First-principles data

Compound; Symmetry; System; Method; Result
lutetium actinium sulfide LuAcS3; #62; gap: HSE06, wavelength: 589, thickness: 500; GGA-PBEsol; calculated Kane parameter E_p for the transition across the lowest direct bandgap 0.00 eV
lithium titanium sulfide Li2TiS3; #15; -; r2SCAN+rVV10; "calculated Kane parameter E_p for the transition across the lowest direct bandgap 0.12 eV; calculated absorption onset relative to the band gap 0.42 eV"
2H-SiC; #186; -; r2SCAN+rVV10; calculated Kane parameter E_p for the transition across the lowest direct bandgap 0.00 eV
sodium magnesium technetium nitride NaMg2TcN4; #31; -; r²SCAN; calculated Kane parameter E_p for the transition across the lowest direct bandgap 0.48 eV
Rb2K2BeP2; R-3m; -; r2SCAN+rVV10; calculated Kane parameter E_p for the transition across the lowest direct bandgap 0.00 eV
cesium telluride Cs2Te3; #36; -; r2SCAN+rVV10; calculated Kane parameter E_p for the transition across the lowest direct bandgap 1.17 eV
sodium silver arsenide Na2AgAs; #63; gap: HSE06, wavelength: 589, thickness: 500; r2SCAN+rVV10; calculated Kane parameter E_p for the transition across the lowest direct bandgap 0.91 eV
RbCuO; I4/mmm; -; r²SCAN; calculated Kane parameter E_p for the transition across the lowest direct bandgap 0.00 eV
WSnO3F2; #1; -; r²SCAN; calculated Kane parameter E_p for the transition across the lowest direct bandgap 1.14 eV
potassium sodium gallium phosphide K2NaGaP2; #72; -; r2SCAN+rVV10; "calculated Kane parameter E_p for the transition across the lowest direct bandgap 0.04 eV; calculated absorption onset relative to the band gap 0.25 eV"
KAuS2; P4/mbm; -; r2SCAN+rVV10; calculated Kane parameter E_p for the transition across the lowest direct bandgap 0.00 eV
Cd2Cl5CN; #8; -; r2SCAN+rVV10; calculated Kane parameter E_p for the transition across the lowest direct bandgap 0.00 eV
sodium cadmium phosphide NaCdP; #129; -; r2SCAN+rVV10; calculated Kane parameter E_p for the transition across the lowest direct bandgap 5.00 eV
Si; #178; gap: HSE06, wavelength: 589, thickness: 500; r²SCAN; calculated Kane parameter E_p for the transition across the lowest direct bandgap 0.00 eV
KIBr2; #123; -; r2SCAN+rVV10; calculated Kane parameter E_p for the transition across the lowest direct bandgap 0.00 eV
LuNbN2; P63/mmc; -; r2SCAN+rVV10; calculated Kane parameter E_p for the transition across the lowest direct bandgap 5.11 eV
sodium copper hafnium sulfide NaCuHfS3; #63; -; r2SCAN+rVV10; calculated Kane parameter E_p for the transition across the lowest direct bandgap 0.28 eV
ZrHfO2Se2; #160; -; r²SCAN; calculated Kane parameter E_p for the transition across the lowest direct bandgap 0.06 eV
Cd6Ga7Nb3O24; R-3c; -; r²SCAN; calculated Kane parameter E_p for the transition across the lowest direct bandgap 0.00 eV
CsTaMoO6; Ima2; -; r²SCAN; calculated Kane parameter E_p for the transition across the lowest direct bandgap 0.01 eV
technetium zinc gallium silicide Tc5ZnGa3Si6; #5; gap: G0W0, wavelength: 589, thickness: 500; r²SCAN; calculated Kane parameter E_p for the transition across the lowest direct bandgap 0.20 eV
PtGeS; #29; -; r²SCAN; calculated Kane parameter E_p for the transition across the lowest direct bandgap 0.86 eV
strontium niobium nitride Sr2NbN3; #36; gap: HSE06, wavelength: 589, thickness: 500; GGA-PBE; calculated Kane parameter E_p for the transition across the lowest direct bandgap 0.04 eV
orthorhombic As2O5; -; -; r2SCAN+rVV10; calculated Kane parameter E_p for the transition across the lowest direct bandgap 0.00 eV